DFT results

With MACE-MPA-0 (machine-learned potential), we obtain for silver monoxide (AgO) (P4_2/mmc, #131) a lowest optical phonon at the zone centre (negative if imaginary) of 91.77 cm⁻¹. With r2SCAN+rVV10 shifted to the HSE06 gap, we obtain for CsTl2F3 (Pmc2_1, #26) a refractive index at long wavelengths of 1.94, an electronic permittivity of 3.76, a refractive index at 589 nm of 2.02, a birefringence at long wavelengths of 0.063, a birefringence at 589 nm of 0.080 and a Abbe number of 15. Calculations on a PbI2/Mo0.75W0.25S2 van der Waals heterostructure with r2SCAN+rVV10 yield a binding energy of 11.81 meV/Å², a spacing of 3.59 Å and an interface dipole of -0.073 eV. With r2SCAN+rVV10, we obtain for C8H5N5 (P-1, #2) a mean Bader charge (C) of 0.70 e, a mean Bader charge (H) of 0.13 e and a mean Bader charge (N) of -1.26 e.